First-principles data

When CoRhPt2 (P4/mmm) is calculated with DFT (r2SCAN), the magnetic moment is 3.2 μB/formula unit.
We ran DFT-PBE on YPt2Sn (P6_3/mmc) and found that its magnetic moment is 0.00 μB/formula unit.
When RbK3Hg4Sb4Te10Se2 (Pm) is calculated with r²SCANh, the magnetic moment is 0.00 μB/formula unit.
We ran PW91 on CeLaFe2Pb2 (P4mm) (remark: doubtful; another spin order may be lower) and found that its magnetic moment is 2.91 μB/formula unit.
When Nb2C (Fd-3m) is calculated with DFT (r2SCAN), the magnetic moment is 0.00 μB/formula unit.
When VSeS (Pm) is calculated with rev-vdW-DF2, the magnetic moment is 0.32 μB/formula unit.
When MnFe8Pt (Cmmm) is calculated with DFT-PBEsol (remark: another spin order may be lower), the magnetic moment is 21.77 μB/formula unit.
When CuFeSb (P4/nmm) is calculated with hybrid DFT (HSE06), the magnetic moment is 2.67 μB/formula unit.
When RbCa2Mo2O8(OH)·H2O (Cm) is calculated with hybrid DFT (HSE06), the magnetic moment is 0.00 μB/formula unit.
We ran DFT (r2SCAN) on cotunnite HfO2 and found that its magnetic moment is 0.00 μB/formula unit.
When Cd3Mn2SeTe4 (I-4m2) is calculated with LDA+U+SOC (remark: not the ground state), the magnetic moment is 10.00 μB/formula unit.
When HfIrGa (P-62m) is calculated with DFT (r2SCAN), the magnetic moment is 0.07 μB/formula unit.
We ran DFT (r2SCAN) on Hf3Pd2In3 (P-62m) and found that its magnetic moment is 0.00 μB/formula unit.
When Sc3Mg2Pd3 (P4/mmm) is calculated with DFT (r2SCAN), the magnetic moment is 0.00 μB/formula unit.
We ran DFT (r2SCAN) on cubic GeTe (Fm-3m) and found that its magnetic moment is 0.00 μB/formula unit.
When W3Se5S (Cmc2_1) is calculated with HSE06+D3, the magnetic moment is 0.00 μB/formula unit.
We ran r²SCAN+rVV10 on TiCr2TeS5 (Cm) (remark: another spin order may be lower) and found that its magnetic moment is 4.88 μB/formula unit.
We ran HSE06+D3 on Pt3S2Br2 (Immm) and found that its magnetic moment is 0.00 μB/formula unit.
When Zn5Te4S (I-4m2) is calculated with DFT-PBEsol, the magnetic moment is 0.00 μB/formula unit.
We ran DFT (r2SCAN) on Cd2Ta2O7 (C2/m) and found that its magnetic moment is 0.00 μB/formula unit.
We ran DFT (r2SCAN) on Sr2Ir3O8 (R-3m) (remark: the magnetic order is undecided) and found that its magnetic moment is 0.87 μB/formula unit.
When BaN2 (Pnma) is calculated with r²SCAN+D3, the magnetic moment is 0.00 μB/formula unit.
We ran DFT-PBE on coulsonite (FeV2O4) and found that its magnetic moment is 0.00 μB/formula unit.
When Li7Ag2As3 (Cc) is calculated with DFT (r2SCAN), the magnetic moment is 0.00 μB/formula unit.